Simulation summary

monoclinic Ag2CdGeTe2Se2 in #5; r2SCAN meta-GGA; lattice thermal conductivity along a at 300 K by the Boltzmann equation in r2SCAN: 0.58 W/(m K); lattice thermal conductivity along b at 300 K by the Boltzmann equation in r2SCAN: 0.67 W/(m K); lattice thermal conductivity along c at 300 K by the Boltzmann equation in r2SCAN: 0.68 W/(m K); free path beyond which half of the heat is carried at 300 K by the Boltzmann equation in r2SCAN: 25.6 nm; mean lattice thermal conductivity with one isotope of each element at 300 K by the Boltzmann equation in r2SCAN: 0.64 W/(m K); share of the heat-carrying phonons' scattering that is by four-phonon collisions at 300 K by the Boltzmann equation in r2SCAN: 29.5 %
orthorhombic Ho3GaO6 in #36; r2SCAN meta-GGA; lattice thermal conductivity along a at 300 K by the Boltzmann equation in r2SCAN: 5.55 W/(m K); lattice thermal conductivity along b at 300 K by the Boltzmann equation in r2SCAN: 4.81 W/(m K); lattice thermal conductivity along c at 300 K by the Boltzmann equation in r2SCAN: 7.51 W/(m K); free path beyond which half of the heat is carried at 300 K by the Boltzmann equation in r2SCAN: 67.2 nm; mean lattice thermal conductivity with one isotope of each element at 300 K by the Boltzmann equation in r2SCAN: 5.96 W/(m K); share of the heat-carrying phonons' scattering that is by four-phonon collisions at 300 K by the Boltzmann equation in r2SCAN: 6.0 %
LiNbO3-type MgSnO3; r2SCAN meta-GGA; lattice thermal conductivity along a at 300 K by the Boltzmann equation in r2SCAN: 16.56 W/(m K); lattice thermal conductivity along b at 300 K by the Boltzmann equation in r2SCAN: 16.56 W/(m K); lattice thermal conductivity along c at 300 K by the Boltzmann equation in r2SCAN: 20.48 W/(m K); free path beyond which half of the heat is carried at 300 K by the Boltzmann equation in r2SCAN: 90.7 nm; mean lattice thermal conductivity with one isotope of each element at 300 K by the Boltzmann equation in r2SCAN: 18.35 W/(m K); share of the heat-carrying phonons' scattering that is by four-phonon collisions at 300 K by the Boltzmann equation in r2SCAN: 3.0 %; vs experimental value: MgSnO3 (phase not stated): thermal conductivity 0.0808 W/(cm K) (321.7 K, bulk density 5.18 g/cm3, water absorption 0.26%), thermal conductivity 0.0761 W/(cm K) (317.3 K, bulk density 5.18 g/cm3, water absorption 0.26%)
triclinic Tl2MgNiAl10F36 in #2; r2SCAN meta-GGA (remark: without scattering by spins); lattice thermal conductivity along a at 300 K by the Boltzmann equation in r2SCAN: 2.26 W/(m K); lattice thermal conductivity along b at 300 K by the Boltzmann equation in r2SCAN: 2.81 W/(m K); lattice thermal conductivity along c at 300 K by the Boltzmann equation in r2SCAN: 3.00 W/(m K); mean lattice thermal conductivity with one isotope of each element at 300 K by the Boltzmann equation in r2SCAN: 2.68 W/(m K); lattice thermal conductivity in its best direction at 300 K by the Boltzmann equation in r2SCAN: 3.02 W/(m K)
monoclinic Sr3Si2As4 in #15; r2SCAN meta-GGA; lattice thermal conductivity along a at 300 K by the Boltzmann equation in r2SCAN: 3.21 W/(m K); lattice thermal conductivity along b at 300 K by the Boltzmann equation in r2SCAN: 2.66 W/(m K); lattice thermal conductivity along c at 300 K by the Boltzmann equation in r2SCAN: 3.12 W/(m K); free path beyond which half of the heat is carried at 300 K by the Boltzmann equation in r2SCAN: 33.2 nm; mean lattice thermal conductivity with one isotope of each element at 300 K by the Boltzmann equation in r2SCAN: 3.17 W/(m K); share of the heat-carrying phonons' scattering that is by four-phonon collisions at 300 K by the Boltzmann equation in r2SCAN: 8.0 %
tetragonal GaGe2Sb in #122; r2SCAN+rVV10 (remark: without scattering by electrons); lattice thermal conductivity along a at 300 K by the Boltzmann equation in r2SCAN: 21.52 W/(m K); lattice thermal conductivity along b at 300 K by the Boltzmann equation in r2SCAN: 21.52 W/(m K); lattice thermal conductivity along c at 300 K by the Boltzmann equation in r2SCAN: 20.43 W/(m K); mean lattice thermal conductivity with one isotope of each element at 300 K by the Boltzmann equation in r2SCAN: 21.97 W/(m K); lattice thermal conductivity in its best direction at 300 K by the Boltzmann equation in r2SCAN: 21.52 W/(m K)
orthorhombic CsLuZnTe3 in #63; r2SCAN+rVV10; lattice thermal conductivity along a at 300 K by the Boltzmann equation in r2SCAN: 2.01 W/(m K); lattice thermal conductivity along b at 300 K by the Boltzmann equation in r2SCAN: 0.50 W/(m K); lattice thermal conductivity along c at 300 K by the Boltzmann equation in r2SCAN: 1.25 W/(m K); free path beyond which half of the heat is carried at 300 K by the Boltzmann equation in r2SCAN: 17.5 nm; mean lattice thermal conductivity with one isotope of each element at 300 K by the Boltzmann equation in r2SCAN: 1.26 W/(m K); share of the heat-carrying phonons' scattering that is by four-phonon collisions at 300 K by the Boltzmann equation in r2SCAN: 11.0 %
tetragonal Cu2MgGeSe4 in #121; r2SCAN meta-GGA; lattice thermal conductivity along a at 300 K by the Boltzmann equation in r2SCAN: 5.08 W/(m K); lattice thermal conductivity along b at 300 K by the Boltzmann equation in r2SCAN: 5.08 W/(m K); lattice thermal conductivity along c at 300 K by the Boltzmann equation in r2SCAN: 4.36 W/(m K); free path beyond which half of the heat is carried at 300 K by the Boltzmann equation in r2SCAN: 123.9 nm; mean lattice thermal conductivity with one isotope of each element at 300 K by the Boltzmann equation in r2SCAN: 4.90 W/(m K); share of the heat-carrying phonons' scattering that is by four-phonon collisions at 300 K by the Boltzmann equation in r2SCAN: 16.1 %
Sr2Sc2Ge2O in I4/mmm; r2SCAN meta-GGA (remark: without scattering by electrons; metallic, and in good metals electrons carry most of the heat; the lattice part leaves out scattering by electrons, so may be too high); lattice thermal conductivity along a at 300 K by the Boltzmann equation in r2SCAN: 8.42 W/(m K); lattice thermal conductivity along b at 300 K by the Boltzmann equation in r2SCAN: 8.42 W/(m K); lattice thermal conductivity along c at 300 K by the Boltzmann equation in r2SCAN: 2.60 W/(m K); mean lattice thermal conductivity with one isotope of each element at 300 K by the Boltzmann equation in r2SCAN: 6.61 W/(m K); lattice thermal conductivity in its best direction at 300 K by the Boltzmann equation in r2SCAN: 8.42 W/(m K)
monoclinic KNaTiO3 in #15; r2SCAN+rVV10; lattice thermal conductivity along a at 300 K by the Boltzmann equation in r2SCAN: 3.62 W/(m K); lattice thermal conductivity along b at 300 K by the Boltzmann equation in r2SCAN: 3.28 W/(m K); lattice thermal conductivity along c at 300 K by the Boltzmann equation in r2SCAN: 6.55 W/(m K); free path beyond which half of the heat is carried at 300 K by the Boltzmann equation in r2SCAN: 14.1 nm; mean lattice thermal conductivity with one isotope of each element at 300 K by the Boltzmann equation in r2SCAN: 4.44 W/(m K); share of the heat-carrying phonons' scattering that is by four-phonon collisions at 300 K by the Boltzmann equation in r2SCAN: 13.0 %
stillwellite-type SrBPO5; r2SCAN meta-GGA; lattice thermal conductivity along a at 300 K by the Boltzmann equation in r2SCAN: 0.98 W/(m K); lattice thermal conductivity along b at 300 K by the Boltzmann equation in r2SCAN: 0.98 W/(m K); lattice thermal conductivity along c at 300 K by the Boltzmann equation in r2SCAN: 3.31 W/(m K); free path beyond which half of the heat is carried at 300 K by the Boltzmann equation in r2SCAN: 2.5 nm; mean lattice thermal conductivity with one isotope of each element at 300 K by the Boltzmann equation in r2SCAN: 1.79 W/(m K); share of the heat-carrying phonons' scattering that is by four-phonon collisions at 300 K by the Boltzmann equation in r2SCAN: 20.1 %
rhombohedral Ra3Cr2S6 in #167; r2SCAN meta-GGA (remark: without scattering by spins); lattice thermal conductivity along a at 300 K by the Boltzmann equation in r2SCAN: 1.50 W/(m K); lattice thermal conductivity along b at 300 K by the Boltzmann equation in r2SCAN: 1.50 W/(m K); lattice thermal conductivity along c at 300 K by the Boltzmann equation in r2SCAN: 2.84 W/(m K); mean lattice thermal conductivity with one isotope of each element at 300 K by the Boltzmann equation in r2SCAN: 1.95 W/(m K); lattice thermal conductivity in its best direction at 300 K by the Boltzmann equation in r2SCAN: 2.84 W/(m K)
orthorhombic Pt2HfO6 in #31; r2SCAN meta-GGA; lattice thermal conductivity along a at 300 K by the Boltzmann equation in r2SCAN: 45.44 W/(m K); lattice thermal conductivity along b at 300 K by the Boltzmann equation in r2SCAN: 17.16 W/(m K); lattice thermal conductivity along c at 300 K by the Boltzmann equation in r2SCAN: 21.38 W/(m K); free path beyond which half of the heat is carried at 300 K by the Boltzmann equation in r2SCAN: 93.7 nm; mean lattice thermal conductivity with one isotope of each element at 300 K by the Boltzmann equation in r2SCAN: 28.22 W/(m K); share of the heat-carrying phonons' scattering that is by four-phonon collisions at 300 K by the Boltzmann equation in r2SCAN: 3.0 %